Calculated properties

Bi₂Se₂S (space group R3m, #160), electron carriers by r2SCAN + SOC (remark: The undoped crystal's own electrons and holes change the coefficient by 10 μV/K or more up to 10¹⁹ per cm³ at 600 K and up to 10¹⁹ at 900 K, and the second set's often at heavier doping and lower temperature too. Those values hang on the gap, and on giving electrons and holes the same relaxation time. r2SCAN usually makes a gap too narrow. HSE06 gives these bands a gap of 0.38 eV) -> Seebeck coefficient at 600 K (doping 1e+18 per cm³) -150 μV/K, Seebeck coefficient at 600 K (doping 1e+19 per cm³) -202 μV/K, Seebeck coefficient at 600 K (doping 1e+20 per cm³) -90 μV/K
Hg4SSe2Te (space group I-42m) by HSE06 (remark: doubtful: it includes the strain energy of another functional's geometry) -> energy relative to the P-4m2 order 1.804 meV/atom
HfCo4Ge6 (space group I-42m) by r²SCAN -> elastic constant (C11) 262 GPa, elastic constant (C12) 89.9 GPa, elastic constant (C13) 99.5 GPa, elastic constant (C33) 280 GPa, elastic constant (C44) 74.6 GPa, elastic constant (C66) 25.9 GPa
Cu₂HfP₂ (space group P-3m1, #164), (11-20) face, film thickness 9.4 Å by GGA-PBEsol -> density of states within about 0.2 eV of the Fermi level 0.191 states/eV per atom
Na6UO6 (space group R-3) by HSE06 -> calculated least direct gap 4.25 eV, calculated band gap with spin-orbit coupling 3.90 eV, calculated least direct gap with spin-orbit coupling 3.91 eV
Y₂MgZrO₆ (space group P2₁/c, #14), electron carriers by r2SCAN + SOC -> highest power factor over relaxation time (300 K) 4.6 ×10¹⁰ W/(m K² s), highest power factor over relaxation time (600 K) 10 ×10¹⁰ W/(m K² s), highest power factor over relaxation time (900 K) 14 ×10¹⁰ W/(m K² s)
K3PrTb2Te6 (space group C2/m) by HSE06 (remark: 4f levels left out) -> calculated band gap 1.9 eV
Ag(111) on Pt2Si(101) (ThH2 structure) by r2SCAN+rVV10 -> work of separation 2.27 J/m², work of adhesion (at most twice the metal's surface energy) 2.27 J/m², contact angle 34 degrees, spacing 2.24 Å
MgAg₆Au (space group P4/mmm, #123) by r²SCAN -> states at the Fermi level per eV per atom of its element (Ag 4d) 0.035, states at the Fermi level per eV per atom of its element (Au 5d) 0.065
amorphous Zn50Ge28W17Al5 oxide by r2SCAN+rVV10 (remark: a learned potential made the glass; this method failed its lab check; its conductivities tend to be low) -> Allen-Feldman thermal conductivity (600 K) 0.698 W/(m K)
Pm-3m NbRh3(110) on Fm-3m CdF2(110) by r2SCAN+rVV10 -> shortest distance across 2.19 Å, interface dipole 0.0544 eV
ordered Mg₀.₅Cd₀.₅Te (space group Cm, #8) by r²SCAN -> refractive indices for light polarised (at θ = 55° from z and φ = 0° from x) 2.450, refractive indices for light polarised (at θ = 35° from z and φ = 180° from x) 2.454, refractive indices for light polarised (along b) 2.468
CaCu₂S₂ (space group P-3m1, #164) by r²SCAN -> band gap's slope at 300 K (by thermal expansion) -0.27 meV/K, band gap's zero point shift (by thermal expansion) -38 meV, band gap's shift at 300 K (by thermal expansion) -94 meV
V5Ge (space group Cmmm) by r²SCAN -> states at the Fermi level per eV per atom of its element (V 3d) 0.91, states at the Fermi level per eV per atom of its element (Ge 4s) 0.026, states at the Fermi level per eV per atom of its element (Ge 4p) 0.12
Rb₄PbP₂Se₈ (space group Ibam, #72) by r2SCAN+rVV10 -> mean Bader basin volume (Rb) 28.7 Å³, mean Bader basin volume (Pb) 25.9 Å³, mean Bader basin volume (P) 14.6 Å³, mean Bader basin volume (Se) 36.3 Å³
Ta₂NbMo₈ (space group C2/m, #12) by r²SCAN -> volume 16 Å³/atom
NaErO₂ (space group C2/c, #15) by r²SCAN -> mean electron effective mass 0.42 m_e
SrIrAs (space group P6₃/mmc, #194) by LDA -> lowest optical phonon at the zone centre (negative if imaginary) 54.55 cm⁻¹
SrAg₂GeS₄ (space group I222, #23), (001) face, film thickness 7.6 Å by HISS+SOC -> calculated smallest direct gap 3.101 eV
ordered Rb₀.₅K₀.₅CdAs (space group P4mm, #99) by GGA-PBEsol -> bulk modulus 27 GPa
LuPt₂Al₃ (space group P6/mmm, #191) by LDA -> volume 17 Å³/atom
ScZn3InO6 (space group R3m), at 4 GPa by r²SCAN -> calculated band gap 1.9 eV
ZnBeSe₂ (space group I-42d, #122) by r²SCAN -> highest mode slope 10.4 cm-1/GPa, highest mode Gruneisen parameter 1.47, least Gruneisen parameter of modes from 50 cm-1 -0.5, bulk modulus 72 GPa
GaSnSe₃ (space group P-31m, #162), (0001) plane strained biaxially by -0.75% by HSE06+D3(BJ) -> volume 24 Å³/atom